Calculated properties

Within GGA-PBEsol, Ca4TeO3 in Pm-3m, cubic is found to have a cell volume V of 153.9 Å³ and a number of atoms in the cell of 8.

Within PET-MAD-S 1.6 (machine-learned potential), fluorite-type Al2Cu is found to have a cell volume V (Z = 4) of 191.3 Å³.

Within RPBE, antifluorite distrontium silicide is found to have a cell volume V of 461.4 Å³ and a number of atoms in the cell of 12.

Within HSE, HgAl2SiAs4 in I-42m, tetragonal is found to have a cell volume V (Z = 2) of 373.8 Å³.